DFT-LDA run on Sr3Cr2O8 [R-3m], neutral N interstitial, 26-atom cell finished: electronic DOS in a window of about ±0.4 eV centered on the Fermi energy = 0.679 states/eV per atom, net spin magnetisation per cell = 0.000 μB
HSE06 hybrid DFT run on Y10PN [P2/m], +3% biaxial strain in the (001) plane finished: electronic DOS in a window of about ±0.4 eV centered on the Fermi energy = 1.051 states/eV per atom, energy relative to the unstrained structure = 19.20 meV/atom, direction-averaged in-plane stress σip (positive for tension) = 3.245 GPa
r2SCAN meta-GGA run on YPdGa2Al4 [P4/mmm], neutral Ga_{i} center, 32-atom cell finished: electronic DOS in a window of about ±0.4 eV centered on the Fermi energy = 0.230 states/eV per atom
r2SCAN meta-GGA run on ordered Sr2.5Ca0.5Ag2Zn [C2/m], at 8 GPa finished: electronic DOS in a window of about ±0.4 eV centered on the Fermi energy = 0.646 states/eV per atom
BEEF-vdW run on LaYRh2Ge4 [C2/m] finished: electronic DOS in a window of about ±0.4 eV centered on the Fermi energy = 0.451 states/eV per atom
r2SCAN+rVV10 run on Ge5Si8C [R3m] finished: electronic DOS in a window of about ±0.4 eV centered on the Fermi energy = 0.055 states/eV per atom
r2SCAN meta-GGA run on Mg3WRh4 [I4/mmm], neutral Rh_{W} center, 32-atom cell finished: electronic DOS in a window of about ±0.4 eV centered on the Fermi energy = 0.429 states/eV per atom
r2SCAN meta-GGA run on Hf6VCrMn8 [I4/mmm], on the lattice of Ti6VCrMn8 (remark: doubtful) finished: electronic DOS in a window of about ±0.4 eV centered on the Fermi energy = 0.706 states/eV per atom, spin polarization around the Fermi energy = -43.81 %, shear modulus (VRH average) = 108.4 GPa, Hill-averaged Young's modulus = 287.4 GPa, single-crystal elastic constant C11 = 414.8 GPa, single-crystal elastic constant C12 = 228.4 GPa